Computed values

| formula | theory | remark | relaxed-ion inverse interface capacitance [m²/F] | relaxed-ion equivalent oxide thickness change ΔEOT [angstrom] |
|---|---|---|---|---|
| Pca21 HfO2(110) on Pm-3m FeCo(110) | r2SCAN+rVV10 | an idealized interface; this method failed its lab check | 0.4 | 0.1 |